| Formula | Space group | Theory | Magnetic ions' share of the states at the poorer edge of the gap by DMFT, taken as 0 if there is no gap or a wide band sets it [%] |
|---|---|---|---|
| Cr4GeSe8 | No. 216 | PBEsol+DMFT at 600 K with a fixed double counting | 0.00 |